| compound | space group | case | theory | result |
|---|---|---|---|---|
| CaMg2As2 | #164 | (0001) in-plane biaxial strain of +1.5%, no out-of-plane cell relaxation | PBEsol | average nearest-neighbor distance ⟨dNN⟩ 2.754 Å; smallest first-neighbour distance of arsenic 2.673 Å; longest As bond length in the first coordination shell 3.081 Å |
| HgCdSe2 | R3m | on the lattice of HgZnSe2 | PBEsol | average nearest-neighbor distance ⟨dNN⟩ 2.546 Å; average of the 4 shortest interatomic distances from the Cd site 2.542 Å |
| PdNiGeSi | Pmc21 | (010) surface, 11.9 Å film | PBEsol | average nearest-neighbor distance ⟨dNN⟩ 2.348 Å; distance between the top and bottom atomic planes of the slab 10.62 Å; minimum distance between any two atoms 2.280 Å |
| InGa3P4 | #160 | (0001) in-plane biaxial strain of +3%, no out-of-plane cell relaxation | PBEsol | average nearest-neighbor distance ⟨dNN⟩ 2.401 Å; smallest first-neighbour distance of gallium 2.367 Å; longest Ga bond length in the first coordination shell 2.445 Å |
| ε-GaTe | #187 | nanosheet, 3L | PBE+D3(BJ) | average nearest-neighbor distance ⟨dNN⟩ 2.563 Å; vertical distance between the top and bottom atoms 21.55 Å; average layer-to-layer distance 8.278 Å |
| WTiC2 | R-3m | (10-10) surface, 4.4 Å film | LDA | average nearest-neighbor distance ⟨dNN⟩ 1.975 Å; distance between the top and bottom atomic planes of the slab 3.316 Å; minimum distance between any two atoms 1.889 Å |
| LiCd | #227 | lattice fixed to that of LiAl | PBEsol | average nearest-neighbor distance ⟨dNN⟩ 2.737 Å; average of the 8 shortest interatomic distances from the Cd site 2.737 Å |
| CuSnO2 | #99 | nanosheet, 2L | rev-vdW-DF2 | average nearest-neighbor distance ⟨dNN⟩ 2.020 Å; vertical distance between the top and bottom atoms 6.066 Å; average layer-to-layer distance 4.502 Å |
| HgF2 | #225 | lattice fixed to that of CdF2 | PBEsol | average nearest-neighbor distance ⟨dNN⟩ 2.337 Å; average of the 8 shortest interatomic distances from the Hg site 2.337 Å |
| TiCu2Al | #10 | lattice fixed to that of NiCu2Al | PBEsol | average nearest-neighbor distance ⟨dNN⟩ 2.480 Å; average of the 12 shortest interatomic distances from the Ti site 2.554 Å |
| Sc3AgN | Pm-3m | on the lattice of Sc3InN | PBEsol | average nearest-neighbor distance ⟨dNN⟩ 2.391 Å; average of the 12 shortest interatomic distances from the Ag site 3.122 Å |
| LiBGeO4 | I-4 | +3% shear strain between [110] and [001] | PBE | average nearest-neighbor distance ⟨dNN⟩ 1.599 Å; smallest first-neighbour distance of boron 1.478 Å; longest B bond length in the first coordination shell 1.493 Å |
| K2BrI | P4/mmm | (110) surface, 8.9 Å film | PBE | average nearest-neighbor distance ⟨dNN⟩ 3.503 Å; distance between the top and bottom atomic planes of the slab 6.424 Å; minimum distance between any two atoms 3.409 Å |
| InN(11-20) | - | 5.3 Å thick film | LDA | average nearest-neighbor distance ⟨dNN⟩ 2.069 Å; distance between the top and bottom atomic planes of the slab 3.565 Å; minimum distance between any two atoms 2.042 Å |
| A15 Cr3Ge | - | lattice fixed to that of Cr3Si | PBEsol | average nearest-neighbor distance ⟨dNN⟩ 2.298 Å; average of the 12 shortest interatomic distances from the Ge site 2.496 Å |
| IrPtSi2 | #123 | lattice fixed to that of IrPtAl2 | PBEsol | average nearest-neighbor distance ⟨dNN⟩ 2.622 Å; average of the 12 shortest interatomic distances from the Si site 2.716 Å |
| CuAl2 | #63 | lattice fixed to that of TiAl2 | PBEsol | average nearest-neighbor distance ⟨dNN⟩ 2.723 Å; average of the 12 shortest interatomic distances from the Cu site 2.813 Å |
| NiSi2 | Fm-3m | +3% shear strain between [001] and [110] | PBEsol | average nearest-neighbor distance ⟨dNN⟩ 2.316 Å; smallest first-neighbour distance of nickel 2.316 Å; longest Ni bond length in the first coordination shell 2.350 Å |
| YZnSn | #186 | lattice fixed to that of YAuSn | PBEsol | average nearest-neighbor distance ⟨dNN⟩ 2.868 Å; average of the 7 shortest interatomic distances from the Zn site 3.003 Å |
| ZrMo2 Laves phase | - | (001) in-plane biaxial strain of +2.4%, no out-of-plane cell relaxation | PBEsol | average nearest-neighbor distance ⟨dNN⟩ 2.842 Å; smallest first-neighbour distance of molybdenum 2.694 Å; longest Mo bond length in the first coordination shell 2.726 Å |
| NaCl-type SrS | - | +2.4% [111] uniaxial strain, lateral dimensions fixed | PBEsol | average nearest-neighbor distance ⟨dNN⟩ 3.012 Å; smallest first-neighbour distance of strontium 3.012 Å; longest Sr bond length in the first coordination shell 3.012 Å |
| Cu3Au-type NbIr3 | - | lattice fixed to that of HfIr3 | PBEsol | average nearest-neighbor distance ⟨dNN⟩ 2.772 Å; average of the 12 shortest interatomic distances from the Nb site 2.772 Å |
| Hf2ZrSnSe8 | - | sheet | PBEsol | average nearest-neighbor distance ⟨dNN⟩ 2.667 Å; vertical distance between the top and bottom atoms 3.177 Å; a-axis lattice constant 7.494 Å; b 13.02 Å; average distance d_avg from Zr to the 6 nearest atoms 2.682 Å; average distance d_avg from Sn to the 6 nearest atoms 2.720 Å |
| monoclinic Ag2Te(001) | - | 11.4 Å thick film | PBEsol | average nearest-neighbor distance ⟨dNN⟩ 2.753 Å; distance between the top and bottom atomic planes of the slab 9.267 Å; minimum distance between any two atoms 2.696 Å |